DFT results

Calculations on Li2BiCo3O8 (space group R-3m) with r²SCAN+U yield a calculated least direct gap of 2.05 eV.

Calculations on Fr2SiO3 (space group C2/m) with DFT (PBEsol) yield a density of 6.60 g/cm³ and an energy above competing phases of 16 meV/atom.

Calculations on the point defect Cr_{Sc} in Au3ScO6 (space group P-1) (in equilibrium with the competing phases the host would decompose into) with r²SCAN with HSE06 band edges yield a formation energy with Fermi level at valence band top (charge +2) of 0.38 eV, a formation energy with Fermi level at valence band top (charge +1) of -0.09 eV and a formation energy with Fermi level at valence band top (charge 0) of 0.81 eV.

Calculations on CrRhTaO6 (space group P42nm) with r²SCAN+U yield an electrons per atom (filled shells, Cr 3d) of 4.0, a band centre from the Fermi level (filled shells, Cr 3d) of -2.96 eV, an electrons per atom (filled shells, Rh 4d) of 7.0, a band centre from the Fermi level (filled shells, Rh 4d) of -3.29 eV, an electrons per atom (filled shells, Ta 5d) of 2.3 and a band centre from the Fermi level (filled shells, Ta 5d) of -5.21 eV.

With r²SCAN0, we obtain for In3P2As (space group I-4m2) a calculated band gap of 1.77 eV.

Calculations on Pd6NiSn (space group P4/mmm) with LAK (remark: doubtful: it includes the strain energy of another functional's geometry) yield an energy of formation of -0.10 eV/atom.

With DFT (r2SCAN), we obtain for Ag4Zn2TiGeS8 (space group C2) (using the Ag4Zn2TiGeSe8 cell parameters) a mean electron mass of 0.33 m_e.

With r²SCAN+rVV10, we obtain for Ag3VSe2S2 (0 1 0) (space group Cmm2) (terminated by half a plane of Ag over S) a filled surface states above valence top of 0.38 eV and a tensile surface stress averaged over directions of 0.4 N/m.

With DFT (r2SCAN), we obtain for BeHgZn3S5 (space group R3m) a lowest optical phonon at the zone centre (negative if imaginary) of 25.10 cm⁻¹, a mean electronic relative permittivity of 5.879 and a long-wavelength refractive index (mean over directions) of 2.425.

Calculations on Rb2HgCl4 (space group P21/m) with r²SCAN+rVV10 yield an electrons per atom (filled shells, Rb 4p) of 6.0, a band centre from the valence band top (filled shells, Rb 4p) of -8.83 eV, an electrons per atom (filled shells, Hg 5d) of 10, a band centre from the valence band top (filled shells, Hg 5d) of -5.29 eV, an electrons per atom (filled shells, Cl 3p) of 5.7 and a band centre from the valence band top (filled shells, Cl 3p) of -1.23 eV.

With r²SCAN+rVV10, we obtain for KNaSn2I6 (space group R3) a field gradient Vzz (K) of 0.49 ×10²¹ V/m², a field gradient's asymmetry (K) of 0.00, a quadrupole coupling size (K) of 0.720 MHz, a highest NQR line (K) of 0.360 MHz, a field gradient Vzz (Na) of 0.082 ×10²¹ V/m² and a field gradient's asymmetry (Na) of 0.00.

Calculations on TaZrC2 (space group P-6) with SCAN yield an energy of formation of -0.10 eV/atom.

Calculations on Cs2LiLa(BO3)2 (space group Pbcm) (absolute temperature 300 K) with DFT (r2SCAN) yield a cubic forces at classical thermal displacements percent of harmonic of 16.

With DFT (r2SCAN), we obtain for Hf6Ni2S (space group C2/m) a mean Bader charge (Hf) of 0.94 e, a mean Bader charge (Ni) of -1.98 e and a mean Bader charge (S) of -1.71 e.

With DFT (r2SCAN), we obtain for SrMgIrO6 (space group P312) a volume of 13.8 Å³/atom.

With DFT (PBEsol), we obtain for NaUO4 (space group R-3m) (+2.4% biaxial strain parallel to (0001)) a lowest optical phonon at the zone centre (negative if imaginary) of 112.8 cm⁻¹.

Calculations on K3PaSe8 (space group I-42m) with r²SCAN+rVV10 yield a mean Bader charge (K) of 0.84 e, a mean Bader charge (Pa) of 2.12 e and a mean Bader charge (Se) of -0.58 e.

Calculations on RbCaGeBr5 (space group C2/c) with r²SCAN+rVV10 yield an electron density of states mass of 2.7 m_e, an effective density of conduction states at 300 K of 1.1e+20 per cm³, a distance to the next conduction band of 0.03 eV, a hole mass of 1.3 m_e, a hole density of states mass of 3.9 m_e and an effective density of valence states at 300 K of 1.9e+20 per cm³.

Calculations on Co3Ag3Cu (space group Cm) with hybrid DFT (HSE06) yield a calculated band gap of 0.00 eV.

With r²SCAN+rVV10, we obtain for KLiNpCl5 (space group C2/c) an electron mass (along c) of 46 m_e.

With DFT (r2SCAN), we obtain for PbBrF (space group P4/nmm) a strongest Raman line of 87 cm-1, a strongest Raman line percent of area of 45, a strongest Raman line efficiency of 280 ×10⁻⁹ per cm per sr, a total Raman efficiency of 620 ×10⁻⁹ per cm per sr and a mean electronic permittivity of 4.80.

With hybrid DFT (HSE06), we obtain for interstitial Se in InAsSe3 (space group Cmc21) a transition level above valence band (+2/0) of 0.42 eV and a transition level below conduction band (+2/0) of 0.80 eV.

With r²SCAN with HSE06 band edges, we obtain for the point defect Si_{Sn} in Zn2SnSiN4 (space group Pmn21) (in equilibrium with the competing phases the host would decompose into) a formation energy with Fermi level at valence band top (charge 0) of 0.90 eV.

Calculations on C17H18Br2N2O (space group C2/c) with r²SCAN+rVV10 yield a quadrupole coupling size (N) of 5.44 MHz, a highest NQR line (N) of 4.15 MHz, a field gradient Vzz (Br) of 75.7 ×10²¹ V/m², a field gradient's asymmetry (Br) of 0.10, a quadrupole coupling size (Br) of 565 MHz and a highest NQR line (Br) of 283 MHz.